[TPSS] MgV3N (Pm-3m): density of states within about 0.2 eV of the Fermi energy = 1.184 states/eV per atom, spin polarisation near the Fermi level = -5.25 %, largest atomic spin magnetic moment = 0.441 μ_B
[r2SCAN+D3(BJ)] ordered Cd0.5Hg0.5Se (P4/mmm): density of states within about 0.2 eV of the Fermi energy = 0.295 states/eV per atom, Fermi-surface average of vF = 5.239 10⁵ m/s
[r2SCAN+D3(BJ)] WNbTa4 (C2/m), -1.6% biaxial strain in the (010) plane: density of states within about 0.2 eV of the Fermi energy = 1.070 states/eV per atom, strain-induced change in total energy = 8.946 meV atom⁻¹, average in-plane stress (tensile positive) = -5.181 GPa
[r2SCAN] Pd6ZrSb (P4/mmm): density of states within about 0.2 eV of the Fermi energy = 0.458 states/eV per atom